First-principles data

formula	symmetry	system	functional	result
tetragonal HgCdTe2 (001) [zincblende (100)]/orthorhombic CaSc2O4 (001) interface	-	-	r2SCAN+rVV10	ideal work of separation (W_sep) 0.501 J/m²; shortest interfacial contact distance 2.49 Å; dipole-induced potential shift at the interface 0.355 eV
Mn3As	#82	double counting: fixed, bands: r2scan, kelvin: 600	r2SCAN+DMFT at 600 K with a fixed double counting	resistivity change with the assumed scattering rate scaled by 0.1 0.00 %; DMFT-calculated S²/ρ in the PM phase at 600 K 0.2 μW/(cm K²); κel (DMFT, PM phase, T = 600 K) 6.0 W/(m·K)
C4H8K2N4NiO10	#14	(001) facet, top layer H (out of H2ON), then HO, a half layer of O, a half layer of O, N, K, HON (out of H2ON) and C	r2SCAN+U+rVV10	surface formation energy 0.46 J/m²
LaCuW2O8	P-1	electrons	HSE06 with spin–orbit coupling	(PF/τ)_max (300 K) 7.9 ×10¹⁰ W/(m K² s); (PF/τ)_max (600 K) 6.8 ×10¹⁰ W/(m K² s); (PF/τ)_max (900 K) 5.8 ×10¹⁰ W/(m K² s)
TaFe9Al2	#123	-	DFT (r2SCAN)	free-carrier plasma energy without interband screening 2.96 eV; lowest bare plasma energy over all polarisations 2.41 eV; lowest plasmon excitation energy 19.48 eV; −ε′/ε″ (633 nm) 0.09; solar-weighted absorptance of an optically thick sample 38 %; fraction of daylight transmitted by a 10-nm-thick film 17 %
BeSe	#129	-0.5% uniaxial strain along [100]	GFN1-xTB (tight binding)	lowest q = 0 optical phonon frequency ν_opt (minus sign if imaginary) 102.7 1/cm
MoAgZn2	#123	-	DFT (r2SCAN)	mean interband ε″ (800–2500 nm) 26
HfNb2Mo	#71	-	DFT (r2SCAN)	shear modulus G 57.2 GPa; modulus of elasticity 154 GPa; transverse contraction ratio 0.35; density ρ 10.5 g/cm3; bulk modulus under hydrostatic loading 167 GPa; Ranganathan–Ostoja-Starzewski anisotropy index 0.80
Sn2Pb5Si	#160	-	DFT (r2SCAN)	c33 64.09 GPa; c44 13.80 GPa; polycrystalline Poisson's ratio ν (Hill average) 0.306; polycrystalline longitudinal elastic wave velocity vl 2.770 km s⁻¹; speed of sound (shear waves, polycrystal) 1.464 km s⁻¹; Debye temperature ΘD from the average sound velocity 145.8 K
cubic PtSn2 (111)/rhombohedral RbErO2 (10-14) interface	-	-	r2SCAN+rVV10	shortest interfacial contact distance 2.15 Å; dipole-induced potential shift at the interface 2.52 eV
LaRhB	#51	-	DFT (r2SCAN)	E_form -0.68 eV/atom
Sc2AgGa2	#12	-	DFT (r2SCAN)	Vzz at the Ag nucleus 7.05 ×10²¹ V/m²; quadrupole asymmetry parameter for silver 0.37